{"compound": "rhombohedral Bi2Se2S", "space_group": "R3m", "system": "V_Bi defect, 3a position (0, 0, 0.2), optimal growth conditions for forming this defect", "method": "r²SCAN+rVV10 with HSE06 band edges", "defect formation energy ΔH_D,q (q = +1, E_F = E_V) [eV]": 0.68, "defect formation energy ΔH_D,q (q = -1, E_F = E_V) [eV]": 2.40, "defect formation energy ΔH_D,q (q = -3, E_F = E_V) [eV]": 2.73}
{"compound": "zinc blende aluminum phosphide", "space_group": "F-43m", "system": "Si_P defect, growth conditions most conducive to defect formation", "method": "r²SCAN with HSE06 band edges", "defect formation energy ΔH_D,q (q = +1, E_F = E_V) [eV]": 1.29, "defect formation energy ΔH_D,q (q = 0, E_F = E_V) [eV]": 1.58, "defect formation energy ΔH_D,q (q = -1, E_F = E_V) [eV]": 2.51}
{"compound": "alpha-germanium selenide", "space_group": "Pnma", "system": "F_Se defect, growth conditions most conducive to defect formation", "method": "r²SCAN+rVV10 with HSE06 band edges", "defect formation energy ΔH_D,q (q = +1, E_F = E_V) [eV]": 0.76, "defect formation energy ΔH_D,q (q = 0, E_F = E_V) [eV]": 1.76}
{"compound": "M-LiTa3O8", "system": "Ti_Ta defect, Wyckoff site 8f, x = 0.24, y = 0.09, z = 0.75, optimal growth conditions for forming this defect", "method": "r²SCAN with HSE06 band edges", "defect formation energy ΔH_D,q (q = +2, E_F = E_V) [eV]": -0.15, "defect formation energy ΔH_D,q (q = 0, E_F = E_V) [eV]": 2.01, "defect formation energy ΔH_D,q (q = -1, E_F = E_V) [eV]": 2.92, "defect formation energy ΔH_D,q (q = -2, E_F = E_V) [eV]": 7.59}
{"compound": "ZrRhSb", "space_group": "F-43m", "system": "C on Sb's site, in the growth that favours it most", "method": "r²SCAN with HSE06 band edges", "remark": "further charges may be stable", "defect formation energy ΔH_D,q (q = +2, E_F = E_V) [eV]": 5.00, "defect formation energy ΔH_D,q (q = 0, E_F = E_V) [eV]": 5.31, "defect formation energy ΔH_D,q (q = -1, E_F = E_V) [eV]": 5.59}
{"compound": "orthorhombic RuGa2", "space_group": "Fddd", "system": "V_Ga defect, growth conditions most conducive to defect formation", "method": "r²SCAN with HSE06 band edges", "defect formation energy ΔH_D,q (q = 0, E_F = E_V) [eV]": 1.01, "defect formation energy ΔH_D,q (q = -1, E_F = E_V) [eV]": 1.01, "defect formation energy ΔH_D,q (q = -2, E_F = E_V) [eV]": 1.01, "defect formation energy ΔH_D,q (q = -3, E_F = E_V) [eV]": 1.02}
{"compound": "rhombohedral CdAl4Sb4S", "space_group": "R3m", "system": "In_Cd defect, growth conditions most conducive to defect formation", "method": "r²SCAN+rVV10 with HSE06 band edges", "defect formation energy ΔH_D,q (q = +1, E_F = E_V) [eV]": 0.26, "defect formation energy ΔH_D,q (q = -1, E_F = E_V) [eV]": 2.06}
{"compound": "CaSc2O4", "space_group": "Cmcm", "system": "Ca vacancy, in the growth that favours it most", "method": "r²SCAN with HSE06 band edges", "defect formation energy ΔH_D,q (q = +4, E_F = E_V) [eV]": 2.56, "defect formation energy ΔH_D,q (q = +1, E_F = E_V) [eV]": 2.79, "defect formation energy ΔH_D,q (q = 0, E_F = E_V) [eV]": 3.65, "defect formation energy ΔH_D,q (q = -1, E_F = E_V) [eV]": 4.54, "defect formation energy ΔH_D,q (q = -2, E_F = E_V) [eV]": 5.92}
{"compound": "orthorhombic WMoO6", "space_group": "Amm2", "system": "N_O defect, Wyckoff site 4e at 0.5, 0.24, 0.34, growth conditions giving the lowest defect formation energy", "method": "r²SCAN with HSE06 band edges", "defect formation energy ΔH_D,q (q = 0, E_F = E_V) [eV]": 4.51, "defect formation energy ΔH_D,q (q = -1, E_F = E_V) [eV]": 5.70}
{"compound": "monoclinic rubidium lanthanum tungstate", "space_group": "C2/m", "system": "F_O defect, 4i site, fractional coordinates 0.08, 0, 0.91, growth regime where this defect forms most readily", "method": "r²SCAN with HSE06 band edges", "defect formation energy ΔH_D,q (q = +1, E_F = E_V) [eV]": -2.77, "defect formation energy ΔH_D,q (q = 0, E_F = E_V) [eV]": 1.43, "defect formation energy ΔH_D,q (q = -1, E_F = E_V) [eV]": 5.65}
{"compound": "monoclinic GeTa2O6", "space_group": "Cc", "system": "V_Ta defect, 4a position (0.16, 0.25, 0.37), optimal growth conditions for forming this defect", "method": "r²SCAN with HSE06 band edges", "defect formation energy ΔH_D,q (q = +1, E_F = E_V) [eV]": 3.93, "defect formation energy ΔH_D,q (q = 0, E_F = E_V) [eV]": 5.20, "defect formation energy ΔH_D,q (q = -2, E_F = E_V) [eV]": 8.17, "defect formation energy ΔH_D,q (q = -3, E_F = E_V) [eV]": 9.17, "defect formation energy ΔH_D,q (q = -5, E_F = E_V) [eV]": 13.64}
{"compound": "monoclinic potassium hexaiodotellurate", "space_group": "P21/c", "system": "V_I defect, 4e site (0.16, 0.0, 0.25), in equilibrium with the decomposition products of the host", "method": "r²SCAN+rVV10 with HSE06 band edges", "defect formation energy ΔH_D,q (q = +1, E_F = E_V) [eV]": -0.05, "defect formation energy ΔH_D,q (q = 0, E_F = E_V) [eV]": 0.91, "defect formation energy ΔH_D,q (q = -1, E_F = E_V) [eV]": 2.41}